When amorphous Hf84Lu16 oxynitride with 50% N is calculated with r²SCAN+rVV10 (remark: a learned potential made the glass), the harmonic heat capacity (100 K) is 0.109 J/(g K), the harmonic heat capacity (150 K) is 0.156 J/(g K), the harmonic heat capacity (200 K) is 0.192 J/(g K), the harmonic heat capacity (250 K) is 0.220 J/(g K), the harmonic heat capacity (300 K) is 0.241 J/(g K) and the harmonic heat capacity (400 K) is 0.267 J/(g K).

When BiAuSe [P3m1] is calculated with r²SCAN+rVV10, the volume is 24 Å³/atom.

When a random substitutional alloy of In1.5Rh0.5O3 [R-3c] is calculated with hybrid DFT (HSE06), the theoretical band gap with spin-orbit coupling is 2.08 eV.

When monolayer PtSe2 on VTe2 is calculated with r²SCAN+rVV10, the unrelaxed work of separation is 0.298 J/m², the spacing is 3.41 Å, the work function of the contact is 4.83 eV and the change of vacuum level on adding the sheet is 0.130 eV.

We ran hybrid DFT (HSE06) on C2H3N [Cmc21] and found that its theoretical band gap is 7.9 eV.

We ran DFT (r2SCAN) on a (100)-oriented Sr3CaFe4O12 surface [Amm2] (Fe2O3 termination above O) and found that its work function is 5.9 eV.

We ran DFT (r2SCAN) on Ba2Au4Ge3As [P-4m2] and found that its states at Fermi level with spin-orbit coupling is 0.45 per eV per atom.

We ran DFT (r2SCAN) on Zr2NbIn [P4/mmm] and found that its colour CIELAB (L*) is 80, its colour CIELAB (a*) is 1, its colour CIELAB (b*) is 1 and its colour CIELAB (C*) is 2.

We ran r²SCAN+rVV10 on Cu2In2TiS4 [P42/mcm] and found that its energy of formation is -0.7 eV/atom.

When CaLa2HfO6 [R3] is calculated with EV93 (remark: doubtful), the hole mass (harmonic mean over directions) is 2.376 m_e.

We ran DFT (r2SCAN) on chalcopyrite MgGeAs2 and found that its density is 4.16 g/cm³, its energy above competing phases is 8 meV/atom and its cohesive energy is 3.19 eV/atom.

We ran DFT (r2SCAN) on Sr2HfRuO6 [I4/m] and found that its net moment is 0.2 μB/atom.

We ran PBEsol+DMFT on PdV2Te6 [C2/m] and found that its largest lasting moment of a d shell in the paramagnet is 0.829 μB, its largest instantaneous moment of a d shell is 2.064 μB and its mass enhancement of the quasiparticles is 1.661.

When NiAgSb2 [P-3m1] is calculated with DFT (r2SCAN), the mean Bader charge (Ni) is -0.23 e, the mean Bader charge (Ag) is -0.01 e and the mean Bader charge (Sb) is 0.12 e.

We ran r²SCAN+U on ZnMnF6 [R-3] (temp. 300 K) and found that its cubic forces at classical thermal displacements percent of harmonic is 17, its four phonon percent of heat carrying phonons scattering is 12 and its tunnelling percent of conductivity is 6.

We ran DFT (r2SCAN) on Fr4RbHg3F12 [Im-3m] (remark: may be too low, without LO-TO splitting) and found that its highest phonon frequency is 488 cm-1.